Computed values

Compound; Symmetry; Method; Vibrational entropy S_vib at T = 50 K [J/(mol K)]; Vibrational entropy S_vib at T = 100 K [J/(mol K)]; Vibrational entropy S_vib at T = 200 K [J/(mol K)]; Vibrational entropy S_vib at T = 298 K [J/(mol K)]; Vibrational entropy S_vib at T = 600 K [J/(mol K)]; Vibrational entropy S_vib at T = 1000 K [J/(mol K)]; experimental value
CaNbF7; P21/m, #11; r²SCAN; 17.1; 57.6; 140.4; 207.0; 347.4; 458.1; -
A15 Ti3Ir; -; r²SCAN; 14.0; 45.2; 98.4; 134.4; 202.0; 252.4; -
MgAlCrO4 spinel; Imma, #74; r²SCAN+U; 1.4; 10.5; 46.2; 86.8; 185.5; 268.8; -
CaLaMgAl2Si3O12(OH); P21/m, #11; r²SCAN; 13; 59; 187; 310; 603; 856; -
Ba(SCN)Cl; P21/m; r²SCAN; 21.5; 60.0; 117.5; 156.5; 232.0; 291.0; -
barium yttrium oxide (BaY2O4); Fd-3m, #227; r²SCAN; 13.3; 44.8; 112.0; 165.9; 277.2; 364.0; -
Cu2InAlSe2S2; C2, #5; r²SCAN; 35.2; 96.8; 196.0; 266.4; 399.2; 500.0; -
CsGdCdTe3; Cmcm, #63; r²SCAN+rVV10; 65.4; 142.8; 238.2; 296.4; 400.2; 476.4; -
AgBiMo2O8; I-4, #82; r²SCAN; 38; 106; 218; 305; 485; 630; -
Ba3DyRu2O9; P63/mmc; r²SCAN; 38; 118; 264; 378; 612; 796; -
ReBe22; Fd-3m, #227; r²SCAN; 2; 23; 122; 242; 554; 823; -
CoAuS2; P63/mmc, #194; r²SCAN; 16.0; 37.2; 77.2; 109.2; 173.6; 223.2; -
BaCuScSe3; Cmcm, #63; r²SCAN; 30.6; 89.4; 176.4; 232.8; 335.4; 411.0; -
Ca5Zr3F22; P21212, #18; r²SCAN; 39; 162; 447; 681; 1158; 1530; -
LaTiAsO2; Cmcm; r²SCAN; 8.0; 34.0; 87.0; 127.0; 207.5; 269.5; -
Na4ScSbO6; C2; r²SCAN; 10; 47; 144; 230; 415; 562; -
YBi2O4Br; P4/mmm, #123; r²SCAN; 26.4; 76.0; 159.2; 223.2; 350.4; 449.6; -
perovskite ScVO3; -; r²SCAN+U; 2.5; 14.5; 49.5; 82.5; 157.0; 218.0; -
ZnMnTe2; R3m, #160; r²SCAN+rVV10; 31.6; 72.0; 130.4; 168.0; 236.4; 286.8; -
tantalum triselenide (TaSe3); P21/m, #11; r²SCAN+rVV10; 13.2; 45.6; 100.0; 136.8; 204.8; 255.2; -
MgHgZn2Se4; I-42m, #121; r²SCAN+rVV10; 53.6; 125.6; 235.2; 308.0; 444.0; 544.8; -
monoclinic gallium telluride (GaTe); -; r²SCAN+rVV10; 13.8; 33.6; 62.2; 81.0; 115.0; 140.4; standard entropy 85.4 J/(mol K) (298 K, calorimetry)
CaCuTeF; P4/nmm, #129; r²SCAN; 21.6; 56.8; 111.6; 148.0; 216.0; 266.4; -
SrAlSi; P-6m2, #187; r²SCAN; 9.0; 31.5; 68.1; 94.2; 143.7; 181.5; -
soddyite (U2SiO8·2H2O); -; r²SCAN; 31; 94; 212; 313; 532; 716; -
rubidium magnesium chloride (RbMgCl3); P63/mmc, #194; r²SCAN+rVV10; 30.5; 76.5; 144.5; 190.0; 274.5; 337.5; -
Sr2InReO6; P21/c, #14; r²SCAN; 18; 67; 163; 239; 395; 518; -
ScZn12; I4/mmm, #139; r²SCAN; 58; 179; 365; 486; 707; 872; -
AlCr5Se8; F-43m; r²SCAN; 38; 136; 314; 438; 673; 850; -
Ba2SrSb2; P-3m1, #164; r²SCAN+rVV10; 53.5; 120.0; 200.5; 249.0; 335.5; 399.0; -
Ca2SeS; P4/mmm, #123; r²SCAN; 8.8; 37.6; 90.0; 126.4; 193.6; 244.0; -
Bi3AsTe6; R3m; r²SCAN+rVV10; 109; 240; 401; 498; 671; 798; -